Compound & Symmetry & Method & Remark & Largest imaginary phonon frequency [1/cm] & Highest lattice vibrational frequency [1/cm] \\
\hline
Mg$_2$MnVN$_4$ & #31 & r2SCAN & has imaginary modes & -198 & 791 \\